Computed values

Ru₂La₂GeSi (P4mm), 8 GPa by hybrid DFT (HSE06) -> lowest optical phonon frequency at Γ (imaginary shown as negative) 107.2 cm⁻¹
CdCu₂I₄ (P-42m) by DFT (r2SCAN) -> lowest optical phonon frequency at Γ (imaginary shown as negative) 42.29 cm⁻¹
Ti₈Hg₆PbSrO₂₄ (R-3) by DFT (r2SCAN) -> ε∞ (r2SCAN) 6.85
Sn4PbS2Se3 (Imm2), at 3 GPa by PET-OMat-S (machine-learned potential) (remark: without LO-TO splitting) -> ω_max(Γ) 197 cm⁻¹
Fe₄NiCuO₈ (100) surface (C2/m), a half-occupied layer of Fe₂O₂ termination above O by r2SCAN+U -> local moment on the iron atoms nearest the surface 3.47 μB, local moment on the copper atoms nearest the surface 0.63 μB, local moment on the nickel atoms nearest the surface 1.66 μB
thenardite (Na2SO4) (Fddd) by r2SCAN0 -> ΔEf -2.00 eV atom⁻¹; vs experiment: formation enthalpy = -1387.1 kJ/mol (298.15 K)
Ni₂LaAsN (Cmcm), neutral Ni vacancy defect, nickel-rich environment by DFT (r2SCAN) -> E_f (unrelaxed) 1.12 eV, total moment difference (final − initial) 0.0 μB
TiBa₂S₄ (P2₁/m), hole-type charge carriers by HSE06 + SOC -> thermopower at 300 K for a doping level of 1e+18 cm⁻³ 642 μV/K, thermopower at 300 K for a doping level of 1e+19 cm⁻³ 444 μV/K, thermopower at 300 K for a doping level of 1e+20 cm⁻³ 249 μV/K, thermopower at 300 K for a doping level of 1e+21 cm⁻³ 70 μV/K
RuAl3 (Pm-3m), (221) surface by DFT (r2SCAN) -> surface energy 1.12 J m⁻²
Cs4RbK3Cl8 (R-3m) by r2SCAN+rVV10 -> E_hull 31 meV atom⁻¹, cohesive energy 3.36 eV atom⁻¹, ρ 2.92 g/cm³
β-Al₀.₅In₀.₅GaO₃/β-Ga₂O₃ heterojunction, coherently strained to (010)-oriented β-Ga₂O₃ by a dielectric-dependent hybrid + SOC (remark: this method failed a lab check: barrier for holes) -> valence-band offset (β-Al₀.₅In₀.₅GaO₃ minus β-Ga₂O₃) 0.241 eV
Co₃Cu₄YO₁₂ (Im-3) by r2SCAN+U -> shortest Co–O distance 1.86 Å, shortest Cu–O distance 1.94 Å, shortest Y–O distance 2.56 Å
C5H7N3O2 (P-1) by r2SCAN+rVV10 -> elastic stiffness constant C11 38.7 GPa, elastic stiffness constant C12 7.0 GPa, elastic stiffness constant C13 16.2 GPa, elastic stiffness constant C22 21.0 GPa, elastic stiffness constant C23 8.7 GPa, elastic stiffness constant C33 43.1 GPa
Rb2KBiBr6 (P21/c) by hybrid DFT (HSE06) -> calculated bandgap 4.41 eV
Y₃ONS₂ (C2/m), S antisite on the O site by hybrid DFT (HSE06) -> (+/2+) CTL above the VBM 0.23 eV, (+/2+) CTL below the CBM 3.00 eV, (0/+) CTL above the VBM 0.51 eV, donor ionization energy (0/+) 2.72 eV
Sn₂Sr₈Si (C2/m) by DFT (r2SCAN) -> elastic stiffness constant C11 30.4 GPa, elastic stiffness constant C12 17.8 GPa, elastic stiffness constant C13 14.8 GPa, elastic stiffness constant C22 49.0 GPa, elastic stiffness constant C23 16.5 GPa, elastic stiffness constant C33 34.8 GPa
SnSc₂Mg (P4/mmm), neutral Mg antisite on the Sn site, 32-atom supercell by HSE12s -> near-Fermi-level density of states (DOS, window half-width ≈ 0.4 eV) 0.766 states/eV per atom
Ge₄Si₃C (Pm), -1.2% equibiaxial strain in (100) by DFT (r2SCAN) -> near-Fermi-level density of states (DOS, window half-width ≈ 0.2 eV) 0.102 states/eV per atom, strain energy per atom 3.666 meV atom⁻¹, mean biaxial stress (tension positive) -2.643 GPa
WTa₄Ti (C2/m) by DFT (r2SCAN) -> absorptive part of the interband relative permittivity at 3 eV 17, absorptive part of the interband relative permittivity at 5 eV 18
SnRu₅Sc₆ (Immm), Sn-119 Moessbauer spectrometry by DFT (r2SCAN) -> isomeric shift of Sn referred to CaSnO₃ or SnO₂ 1.73 mm/s, ΔEQ(Sn) -0.33 mm/s, electric field gradient Vzz at Sn 3.96 ×10²¹ V/m², Sn-site field-gradient asymmetry parameter 0.30
IrRu₃La₈ (Cm) by DFT (r2SCAN) -> D(EF) 0.71 per eV per atom
Ag₃RbTe₂ (C2/m) by r2SCAN+rVV10 -> electron effective mass perpendicular to the ab plane 0.13 m0, a-axis electron effective mass 0.22 m0, effective mass of electrons along the crystallographic b axis 0.24 m0
PdSe₂S₂ (P-1) by DFT (r2SCAN) -> Drude plasma frequency 3.89 eV, rms band velocity at the Fermi level 5.19 ×10⁵ m/s, electrical resistivity times electron MFP 17.9 ×10⁻¹⁶ Ω m², minimum unscreened plasma frequency 3.07 eV, maximum Drude plasma frequency 4.50 eV, product of resistivity and electron mean free path along the most favourable axis 14.1 ×10⁻¹⁶ Ω m²
P4/nmm ThOS(001) on Fd-3m La2Sn2O7(100) by r2SCAN+rVV10 with HSE06 band edges -> valence-band offset (ThOS minus La₂Sn₂O₇) 3.23 eV, conduction-band offset (ThOS minus La₂Sn₂O₇) 0.64 eV
cubic antiperovskite Ca₃AsN by DFT (r2SCAN) -> elastic stiffness constant C11 153 GPa, elastic stiffness constant C12 23.3 GPa, elastic stiffness constant C44 52.4 GPa
PdBaNaF₆ (C2) by DFT (r2SCAN) -> me* along [101] 5.5 m0
LaZrAgN (Cmcm), +2% biaxial strain in the (100) plane by DFT (PBEsol) -> cell volume per atom 19.4 Å3/atom
PdSe₅ (P2/m) by hybrid DFT (HSE06) -> cell volume per atom 22.1 Å3/atom
InScSb₂S₆ (R3m) by optB88-vdW -> electron band mass 0.67 m0
Al₂AuBaGe (I4mm) by DFT (PBEsol) -> near-Fermi-level density of states (DOS, window half-width ≈ 0.4 eV) 0.328 states/eV per atom
Pd₁₅P₂ (R-3) by DFT (r2SCAN) -> CIE 1976 lightness 82, a* value 1, CIELAB yellow-blue coordinate b* 5, CIELAB chroma C* 5
Zr₃CSe₃ (P2₁/m) by DFT (r2SCAN) -> D(EF) 0.24 per eV per atom